First-principles data

crystal & symmetry & theory & remark & result \\
\hline
ordered Ti0.25Zr0.75O2 & P-4m2, no. 115 & DFT-PBE & - & unit-cell volume (12 atoms) 134.5 Å³ \\
GeSc2Te4 & C2/m, no. 12 & vdW-DF3-opt2 & - & unit cell volume (14 atoms) 409.9 Å³ \\
Rh7Zr13 & P3m1, no. 156 & DFT (r2SCAN) & - & unit cell volume 403.4 Å³; number of formula units Z 1 \\
CScSeY & P63mc, no. 186 & DFT-PBEsol & - & unit-cell volume (Z = 2) 142.0 Å³; volume per atom 17.74 Å³ \\
FeNaO8Ti3 & Cm, no. 8 & hybrid DFT (HSE06) & - & unit-cell volume 287.8 Å³; number of formula units Z 2 \\
gamma-copper(I) bromide & - & PET-OMAD-S (machine-learned potential) & - & unit-cell volume (8 atoms) 174.4 Å³; volume per atom 21.80 Å³ \\
zinc oxide & P3m1, no. 156 & CHGNet 0.3.0+D3(BJ) (machine-learned potential) & - & cell volume (Z = 10) 242.2 Å³ \\
C16H9N3O2 & Cc, no. 9 & r2SCAN+rVV10 & - & unit cell volume 1182 Å³; number of formula units Z 4 \\
Co3Si2Ge2 & Cm & SevenNet-0 (machine-learned potential) & - & unit cell volume (14 atoms) 186.8 Å³ \\
AuCd & P63/mmc, no. 194 & RPBE & - & unit cell volume (Z = 2) 92.73 Å³ \\
O3SnZr & Amm2, no. 38 & DFT-PBEsol & - & unit cell volume 142.4 Å³; number of formula units Z 2 \\
CdSb2 & P-3m1, no. 164 & DFT-PBEsol & - & unit cell volume 81.33 Å³; number of formula units Z 1; volume per atom 27.11 Å³ \\
Ag4Al5La2 & Fmmm, no. 69 & DFT (r2SCAN) & - & cell volume (44 atoms) 928.4 Å³ \\
B2 CoTi & - & DFT (LDA) & doubtful & unit cell volume (2 atoms) 24.48 Å³; volume per atom 12.24 Å³ \\
ordered Cd0.2Zn0.8Se & I-4m2, no. 119 & DFT-PBEsol & - & volume of the conventional unit cell (20 atoms) 469.8 Å³ \\
AsIn4N2P & Pmm2, no. 25 & PET-OMAD-S (machine-learned potential) & - & conventional cell volume (Z = 1) 164.8 Å³ \\
fluorite-type purple plague & - & DFT-PBEsol & - & volume of the unit cell (12 atoms) 217.3 Å³ \\
Ag2AuSr & I4/mmm, no. 139 & r2SCAN-L & - & cell volume 181.8 Å³; number of formula units Z 2 \\
bismuth monoiodide & P63/mmc, no. 194 & PBE+D3(BJ) & - & unit cell volume (4 atoms) 183.1 Å³; volume per atom 45.76 Å³ \\
Ca3Nb3Ir6Al2Zn & F222 & DFT (r2SCAN) & - & cell volume V (Z = 4) 1152 Å³ \\
NbPtIn & P-62m & MACE-MPA-0 (machine-learned potential) & - & unit cell volume 160.0 Å³; number of atoms in the cell 9; volume per atom 17.78 Å³ \\
SeTe2Ti & P21/m, no. 11 & r2SCAN+D3(BJ) & - & cell volume 196.9 Å³; number of atoms in the cell 8 \\
AsCs3Te4 & Pnma, no. 62 & r2SCANh & - & cell volume V 1506 Å³; number of formula units Z 4 \\
SnGeSi2O8 & C2/m & DFT-PBEsol & - & cell volume 222.3 Å³; number of formula units Z 2 \\
WNb & P21/m & optB86b-vdW & - & unit cell volume (Z = 2) 66.71 Å³ \\
Mg2Ge3 & C2/m & HSE12s & - & unit cell volume 194.3 Å³; number of atoms in the cell 10 \\
Cu2S5Sc2 & P42/m, no. 84 & DFT-PBEsol & - & unit cell volume 320.3 Å³; number of formula units Z 2 \\
AuLiS & Cmcm, no. 63 & DFT (LDA) & - & conventional cell volume (12 atoms) 218.1 Å³ \\
Ge2PdPt4Si2Ti3 & I4mm, no. 107 & PET-OMat-S (machine-learned potential) & - & unit-cell volume (24 atoms) 382.6 Å³ \\
BaHf2N4Sr & P21/m, no. 11 & DFT (r2SCAN) & - & volume of the conventional unit cell 552.3 Å³; number of formula units Z 4 \\
aluminum & I4/mmm, no. 139 & DFT (LDA) & - & conventional cell volume (2 atoms) 32.88 Å³ \\
AsC2SeZr4 & P-6m2, no. 187 & r2SCAN+SOC & - & cell volume V 131.9 Å³; number of atoms in the cell 8; volume per atom 16.49 Å³ \\